Simulation summary

Calculations on Ca1 O4 (space group No. 10) with r2SCAN+D3(BJ) yield a volume of the unit cell of 62.37 Å³, a number of atoms in the cell of 5 and a volume per atom of 12.47 Å³.